Calculated properties

When Pb3Si2Sn5 [Cm, #8] is calculated with PBEsol, the conventional cell volume (20 atoms) is 663.0 Å³.